Calculated properties

zincite (zinc(II) oxide), Na on the Zn site; HSE06 (remark: a level of Na_Zn may be missing; shallow levels aren't counted); charge state with the lowest formation energy at every EF in the gap: -1 e